First-principles data

LDA predicts that BaSrAg2Se3 (Cm, No. 8) (remark: doubtful: it includes the strain energy of another functional's geometry) has an E_mix (ref. Ba2Ag2Se3 and Sr2Ag2Se3, both C2/m) of 8.261 meV atom⁻¹.